First-principles data

formula; space group; case; method; remark; transition level above valence band (+1/-1) [eV]; transition level below conduction band (+1/-1) [eV]
calcium pyrotantalate (Ca2Ta2O7); C2/m; Nd atom occupying a Ca lattice site; HSE06; "further charges may be stable; 4f levels left out"; 5.58; 0.67